LaSnF7 [P21/c]; DFT (r2SCAN); lanthanum phonon band centre: 146 cm^-1; tin phonon band centre: 227 cm^-1; fluorine phonon band centre: 277 cm^-1
Y3BiO7 [Cmcm]; DFT (r2SCAN); yttrium phonon band centre: 174 cm^-1; bismuth phonon band centre: 169 cm^-1; oxygen phonon band centre: 400 cm^-1
FeBiSr2O6 [P21/c]; r²SCAN+U; strontium phonon band centre: 131 cm^-1; bismuth phonon band centre: 165 cm^-1; iron phonon band centre: 239 cm^-1; oxygen phonon band centre: 362 cm^-1
CrLi5Br8 [Cmmm]; r²SCAN+U; lithium phonon band centre: 218 cm^-1; chromium phonon band centre: 229 cm^-1; bromine phonon band centre: 102 cm^-1
NiAs-type MgTe; r²SCAN+rVV10; magnesium phonon band centre: 183 cm^-1; tellurium phonon band centre: 98 cm^-1
Ru6Gd4O19 [I23]; DFT (r2SCAN); gadolinium phonon band centre: 96 cm^-1; ruthenium phonon band centre: 269 cm^-1; oxygen phonon band centre: 441 cm^-1
InTe [Fm-3m]; r²SCAN+rVV10; indium phonon band centre: 80 cm^-1; tellurium phonon band centre: 84 cm^-1
MgWO4 [Pbcn]; DFT (r2SCAN); magnesium phonon band centre: 297 cm^-1; tungsten phonon band centre: 201 cm^-1; oxygen phonon band centre: 482 cm^-1
Ta2AlC MAX phase [P63/mmc]; DFT (r2SCAN); tantalum phonon band centre: 158 cm^-1; aluminum phonon band centre: 264 cm^-1; carbon phonon band centre: 647 cm^-1
Ta2O5 [C2/m]; r²SCAN+rVV10; tantalum phonon band centre: 188 cm^-1; oxygen phonon band centre: 439 cm^-1
VSrHTeO6 [P21/c]; DFT (r2SCAN); strontium phonon band centre: 128 cm^-1; vanadium phonon band centre: 420 cm^-1; hydrogen phonon band centre: 1618 cm^-1; tellurium phonon band centre: 170 cm^-1; oxygen phonon band centre: 415 cm^-1
PdF5 [C2/c]; r²SCAN+rVV10; ⟨ω_ph⟩: 316 cm^-1; Θ_D from the first moment of the phonon DOS: 607 K; largest phonon band gap: 51 cm^-1; ZPVE: 58.9 meV per atom; specific isochoric heat capacity c_v at T = 298 K: 0.593 J/g·K
Pt2Ba3O9 [R-3c]; DFT (r2SCAN); barium phonon band centre: 90 cm^-1; platinum phonon band centre: 187 cm^-1; oxygen phonon band centre: 379 cm^-1
NiFeZr2Sb2 [R3m]; DFT (r2SCAN); zirconium phonon band centre: 180 cm^-1; iron phonon band centre: 236 cm^-1; nickel phonon band centre: 191 cm^-1; antimony phonon band centre: 154 cm^-1
TaGa3Ba3Si2O14 [P321]; DFT (r2SCAN); barium phonon band centre: 105 cm^-1; gallium phonon band centre: 249 cm^-1; tantalum phonon band centre: 172 cm^-1; silicon phonon band centre: 587 cm^-1; oxygen phonon band centre: 461 cm^-1
RbKCd2P2 [P-3m1]; r²SCAN+rVV10; rubidium phonon band centre: 75 cm^-1; potassium phonon band centre: 114 cm^-1; cadmium phonon band centre: 103 cm^-1; phosphorus phonon band centre: 218 cm^-1